Simulation summary

r2SCAN+U predicts that Co$_7$O$_{12}$Sb$_2$ (space group C2, No. 5) has a Bader volume averaged over Co sites of 10.2 Å³, a Bader volume averaged over Sb sites of 9.0 Å³ and a Bader volume averaged over O sites of 12.5 Å³. r2SCAN+rVV10 predicts that BaLaNiTe3 (space group Cmcm) has a Ni-site μ$_{spin}$ magnitude (incl. SOC) of 0.85 Bohr magnetons. r2SCAN+rVV10 gives As$_2$SbTe$_3$Y$_6$ (space group C2/m, No. 12) a calculated E$_{gap}$ of 0.00 eV. r2SCAN+rVV10 predicts that BiNO$_4$ (space group Pcca, No. 54) has a ratio of bulk modulus to shear modulus of 2.00, a P-wave velocity V$_P$ of 4.10 km/s, a transverse acoustic velocity of 2.24 km/s, an average acoustic velocity of 2.50 km/s, a Debye temp. of 324 K and a minimum phonon thermal conductivity of 0.90 W m-1 K-1. DFT-r2SCAN predicts that AlCr$_3$Mn$_2$Se$_8$ (space group R$\bar{3}$m, No. 166) has a N$_V$ (300 K) of 4.8e+19 per cm³, an energy offset ΔE to the next same-spin valence band of 0.00 eV and a depth of the opposite-spin valence-band top below the VBM of 1.01 eV. r2SCAN+rVV10 gives amorphous As11Se61Te28 (remark: a learned potential made the glass) a harmonic heat capacity at 100 K of 0.207 kJ/(kg K), a harmonic heat capacity at 150 K of 0.236 kJ/(kg K), a harmonic heat capacity at 200 K of 0.250 kJ/(kg K), a harmonic heat capacity at 250 K of 0.257 kJ/(kg K), a harmonic heat capacity at 300 K of 0.261 kJ/(kg K) and a harmonic heat capacity at 400 K of 0.265 kJ/(kg K). DFT-PBEsol gives GeI$_2$ (space group P6$_3$mc, No. 186) (keeping the GeAt$_2$ lattice) an electron band mass of 0.30 m₀. DFT-HSE06 predicts that Na on La's site in amorphous La2O3 (remark: this method failed its lab check; a learned potential made the glass) has a standard deviation over sites of the 0/-1 transition level above the valence band edge of 0.11 eV, a standard deviation over sites of the -1/-2 transition level above the valence band edge of 0.15 eV and a standard deviation over sites of the 0/-2 transition level above the valence band edge of 0.07 eV. r2SCAN+rVV10 predicts that P$_2$Sr$_3$ (space group I$\bar{4}$2d, No. 122) (T/K = 300) has a lattice thermal conductivity along the a axis of 1.3 W m-1 K-1, a lattice thermal conductivity along the b axis of 1.3 W m-1 K-1 and a κ$_{ph}$ ∥ c of 1.4 W m-1 K-1. DFT-r2SCAN gives ordered Hf$_{0.75}$Ti$_{0.25}$Pt (space group Pm, No. 6) a CIE 1976 lightness of 76, an a* of -1, a CIELAB b* of 6 and a colour coordinate C* (CIELAB) of 6. DFT-r2SCAN gives Ga$_2$GeRh (space group Cmcm, No. 63) an orbital-resolved DOS at E$_F$ for Rh 4d (eV⁻¹ per Rh atom) of 0.19, an orbital-resolved DOS at E$_F$ for Ga 4s (eV⁻¹ per Ga atom) of 0.030, an orbital-resolved DOS at E$_F$ for Ga 4p (eV⁻¹ per Ga atom) of 0.14, an orbital-resolved DOS at E$_F$ for Ge 4s (eV⁻¹ per Ge atom) of 0.036 and an orbital-resolved DOS at E$_F$ for Ge 4p (eV⁻¹ per Ge atom) of 0.19. r2SCAN+U shifted to the HSE06 gap gives AgMnF6 (space group P-1) an index of refraction at 59° to the b-axis for a wavelength of 589 nm of 1.79, a RI at 589 nm (16° from the c axis) of 1.93 and a refractive index at 589 nm in a direction 27° from the a axis of 1.95. DFT-r2SCAN predicts that Al$_2$O$_9$Sr$_3$W (space group P$\bar{3}$m1, No. 164) (T/K = 600) has a phonon thermal conductivity of 4.5 W m-1 K-1, a lattice thermal conductivity κ$_{pure}$ of isotopically pure material of 4.5 W m-1 K-1, a lattice thermal conductivity at a crystallite size of 100 nm of 3.9 W m-1 K-1, a lattice thermal diffusivity α$_L$ of 1.3 mm²/s, a C$_V$ per unit volume of 3.37 MJ/(m³ K) and a heat-capacity-weighted phonon–phonon linewidth in per cent of frequency of 4.2. r2SCAN+rVV10 gives Au$_2$Pd$_7$Y$_3$ (space group P2/m, No. 10) a mean atomic volume of 17.3 Å^3/atom. r2SCAN+DMFT at 600 K with a fixed double counting predicts that C15 ZrFe2 (space group Fd-3m) has a smaller of the magnetic-ion shares of the valence and conduction band edge states in DMFT, taken as 0 when no gap exists or a wide band sets it of 0.00 % and an average long-lived magnetic moment of the Fe atoms from DMFT of 0.83 Bohr magnetons. r2SCAN+rVV10 predicts that a cubic MgSe$_2$ (100)/monoclinic HfO$_2$ (11$\bar{1}$) stack has an interfacial work of separation of 0.705 J m⁻², a shortest interatomic distance across the interface of 2.03 Å and an interface dipole potential of 0.451 eV.